First-principles data

Crystal & Space group & System & measured & Method & Remark & Result \\
\hline
Y4Co2NiGa & Pmm2 & - & - & PBEsol+DMFT & - & electronic heat capacity coefficient 15.656 mJ/(mol K²) \\
D022 ZrAl3 & I4/mmm, No. 139 & - & ZrAl3 (tetragonal, I4/mmm): density = 4.1 g/cm³; ZrAl3 (tetragonal, I4/mmm): Sommerfeld coefficient = 2.7 mJ/(mol K²) & r2SCAN meta-GGA & - & E_hull 32 meV atom⁻¹; E_coh 4.61 eV atom⁻¹; density of states at the Fermi level 0.31 per eV per atom; γ_bare 2.96 mJ/(mol K²); mass per unit volume 4.09 g cm⁻³ \\
ZrV2N & Cmmm & at 5 GPa & - & PBEsol+DMFT & - & electronic heat capacity coefficient 11.412 mJ/(mol K²) \\
NiCu2Al & P4/mmm, No. 123 & - & - & PET-OMAD-S (machine-learned potential) & - & lowest zone-centre optic mode frequency (negative when imaginary) 174.9 cm^-1; linear CTE α_avg (300 K) 14.39 ppm/°C; Grüneisen parameter at 300 K 2.014; isobaric heat capacity at 300 K 94.12 J/(mol K); third-law entropy at 298.15 K 113.68 J/(mol K) \\
YCoAsH & P4/nmm, No. 129 & - & - & r2SCAN meta-GGA & - & E_hull 73 meV atom⁻¹; E_coh 4.35 eV atom⁻¹; density of states at the Fermi level 0.43 per eV per atom; γ_bare 4.04 mJ/(mol K²); mass per unit volume 6.68 g cm⁻³ \\
LaFePdSb2 & P21/m & - & - & r2SCAN meta-GGA & - & E_hull 131 meV atom⁻¹; E_coh 4.22 eV atom⁻¹; density of states at the Fermi level 0.39 per eV per atom; γ_bare 4.65 mJ/(mol K²); mass per unit volume 8.11 g cm⁻³; formation energy per atom including spin-orbit coupling -0.662 eV atom⁻¹ \\
TaTiMoPt & I4/mmm, No. 139 & - & - & PBEsol+DMFT & - & electronic heat capacity coefficient 6.952 mJ/(mol K²) \\
Tm7TiTa8C16 & P-1 & - & - & r2SCAN, harmonic, at constant volume & - & harmonic phonon specific heat C_ph at 298 K using the r2SCAN functional 608 J/(mol K) \\
GeSi64 & P-43m & - & - & r2SCAN meta-GGA & - & E_hull 70 meV atom⁻¹; E_coh 4.59 eV atom⁻¹; density of states at the Fermi level 0.25 per eV per atom; γ_bare 37.7 mJ/(mol K²); mass per unit volume 2.38 g cm⁻³ \\
Ni2PbGa2 & P6_3/mmc, No. 194 & keeping the Pt2PbGa2 lattice & - & PBEsol+DMFT & - & electronic heat capacity coefficient 7.210 mJ/(mol K²) \\
Ho2OSeF2 & P6_3/m, No. 176 & - & - & r2SCAN meta-GGA & - & lattice vibrational entropy at 50 K 13.2 J/(mol K); lattice vibrational entropy at 100 K 47.4 J/(mol K); lattice vibrational entropy at 200 K 112.2 J/(mol K); lattice vibrational entropy at 298 K 161.4 J/(mol K); lattice vibrational entropy at 600 K 258.6 J/(mol K); lattice vibrational entropy at 1000 K 333.6 J/(mol K) \\
Sc2ZrZn3 & P4/mmm, No. 123 & - & - & r2SCAN meta-GGA & - & E_hull 7 meV atom⁻¹; E_coh 3.40 eV atom⁻¹; density of states at the Fermi level 0.64 per eV per atom; γ_bare 9.12 mJ/(mol K²); mass per unit volume 5.67 g cm⁻³ \\
CdSeO4·H2O & P2_1/c, No. 14 & - & - & r2SCAN meta-GGA & - & lattice vibrational entropy at 50 K 18.9 J/(mol K); lattice vibrational entropy at 100 K 54.0 J/(mol K); lattice vibrational entropy at 200 K 117.9 J/(mol K); lattice vibrational entropy at 298 K 169.2 J/(mol K); lattice vibrational entropy at 600 K 283.5 J/(mol K); lattice vibrational entropy at 1000 K 380.7 J/(mol K) \\
NiNb3S6 & P6_322, No. 182 & - & - & r2SCAN+DMFT at 600 K with a fixed double counting & - & magnetic-ion contribution to the states at the poorer edge of the DMFT gap (0 if there is no gap or a wide band sets it) 0.00 %; electronic heat capacity coefficient by DMFT 37.3 mJ/(mol K²) \\
Na2Mn2SiSe6 & C2/m & - & - & r2SCAN meta-GGA & - & E_hull 71 meV atom⁻¹; E_coh 3.43 eV atom⁻¹; density of states at the Fermi level 0.20 per eV per atom; γ_bare 5.3 mJ/(mol K²); mass per unit volume 4.40 g cm⁻³ \\
chalcopyrite CuBS2 & - & - & - & GGA-PBEsol & - & lowest zone-centre optic mode frequency (negative when imaginary) 100.0 cm^-1; linear CTE α_avg (300 K) 7.009 ppm/°C; Grüneisen parameter at 300 K 1.150; isobaric heat capacity at 300 K 78.28 J/(mol K); third-law entropy at 298.15 K 81.16 J/(mol K) \\
cubic YOF & F-43m, No. 216 & - & - & r2SCAN meta-GGA & - & lattice vibrational entropy at 50 K 2.4 J/(mol K); lattice vibrational entropy at 100 K 12.3 J/(mol K); lattice vibrational entropy at 200 K 38.4 J/(mol K); lattice vibrational entropy at 298 K 60.9 J/(mol K); lattice vibrational entropy at 600 K 108.0 J/(mol K); lattice vibrational entropy at 1000 K 144.9 J/(mol K) \\
BaNbAs & P4/nmm, No. 129 & - & - & r2SCAN+rVV10 & - & E_hull 107 meV atom⁻¹; E_coh 4.90 eV atom⁻¹; density of states at the Fermi level 0.27 per eV per atom; γ_bare 1.92 mJ/(mol K²); mass per unit volume 5.61 g cm⁻³ \\
glassy As17Sb27Se44Si12 & - & - & - & r2SCAN+rVV10 & a learned potential made the glass & phonon entropy at 300 K 4.86 k_B per atom; zero-point vibrational energy 28.9 meV atom⁻¹ \\
BaLa2Cu6 & P6/mmm, No. 191 & - & - & r2SCAN meta-GGA & - & E_hull 54 meV atom⁻¹; E_coh 3.79 eV atom⁻¹; density of states at the Fermi level 0.57 per eV per atom; γ_bare 12.06 mJ/(mol K²); mass per unit volume 6.76 g cm⁻³ \\
BaSnSb & P4/nmm, No. 129 & - & - & r2SCAN+rVV10 & - & E_hull 100 meV atom⁻¹; E_coh 3.56 eV atom⁻¹; density of states at the Fermi level 0.43 per eV per atom; γ_bare 3.03 mJ/(mol K²); mass per unit volume 5.45 g cm⁻³; formation energy per atom including spin-orbit coupling -0.742 eV atom⁻¹ \\
NaSrP & P-62m & - & - & GGA-PBEsol & - & lowest zone-centre optic mode frequency (negative when imaginary) 89.96 cm^-1; linear CTE α_avg (300 K) 18.42 ppm/°C; linear thermal expansion coefficient perpendicular to the c axis at 300 K 18.54 ppm/°C; α_c at 300 K 18.17 ppm/°C; Grüneisen parameter at 300 K 1.412; isobaric heat capacity at 300 K 72.63 J/(mol K) \\
TiCo6P4 & P-6m2, No. 187 & - & - & r2SCAN meta-GGA & - & E_hull 32 meV atom⁻¹; E_coh 4.86 eV atom⁻¹; density of states at the Fermi level 0.32 per eV per atom; γ_bare 8.4 mJ/(mol K²); mass per unit volume 7.16 g cm⁻³ \\
CoSi & Pnma, No. 62 & - & CoSi (P213): Sommerfeld coefficient = 1.3 mJ/(mol K²) & PBEsol+DMFT & - & electronic heat capacity coefficient 4.600 mJ/(mol K²) \\
ε-TiO & - & +1.5% biaxial strain parallel to (0001) & - & PBEsol+DMFT & - & electronic heat capacity coefficient 0.622 mJ/(mol K²) \\
CuInSn2 & R3m, No. 160 & - & - & r2SCAN meta-GGA & - & E_hull 131 meV atom⁻¹; E_coh 3.10 eV atom⁻¹; density of states at the Fermi level 0.34 per eV per atom; γ_bare 3.20 mJ/(mol K²); mass per unit volume 7.10 g cm⁻³; formation energy per atom including spin-orbit coupling 0.103 eV atom⁻¹ \\
Ti2CoCu & P4/mmm, No. 123 & keeping the Ti2CoAu lattice & - & PBEsol+DMFT & - & electronic heat capacity coefficient 20.360 mJ/(mol K²) \\
SrAu2Si & Cmcm, No. 63 & - & - & r2SCAN meta-GGA & - & E_hull 109 meV atom⁻¹; E_coh 3.87 eV atom⁻¹; density of states at the Fermi level 0.32 per eV per atom; γ_bare 3.04 mJ/(mol K²); mass per unit volume 9.79 g cm⁻³; formation energy per atom including spin-orbit coupling -0.561 eV atom⁻¹ \\
Sc11Ga4Al9 & Cmmm, No. 65 & - & - & r2SCAN meta-GGA & - & E_hull 57 meV atom⁻¹; E_coh 4.18 eV atom⁻¹; density of states at the Fermi level 0.36 per eV per atom; γ_bare 20.4 mJ/(mol K²); mass per unit volume 3.72 g cm⁻³ \\
Co3O4 & Fd-3m, No. 227 & - & heat capacity = 123.4 J/(mol K) (spinel, 298.15 K) & r2SCAN+U & - & C_V at 50 K 7.7 J/(mol K); C_V at 100 K 32.2 J/(mol K); C_V at 200 K 84.7 J/(mol K); C_V at 298 K 119.7 J/(mol K); C_V at 600 K 157.5 J/(mol K); C_V at 1000 K 168.0 J/(mol K) \\
rock-salt ScP & Fm-3m & - & - & r2SCAN meta-GGA & - & linear CTE α_avg (300 K) 9.273 ppm/°C; Grüneisen parameter at 300 K 1.460; isobaric heat capacity at 300 K 44.60 J/(mol K); third-law entropy at 298.15 K 46.22 J/(mol K) \\
YMn2Ga4 & I4/mmm & - & - & r2SCAN meta-GGA & - & E_hull 72 meV atom⁻¹; E_coh 3.53 eV atom⁻¹; density of states at the Fermi level 0.38 per eV per atom; γ_bare 6.23 mJ/(mol K²); mass per unit volume 6.82 g cm⁻³ \\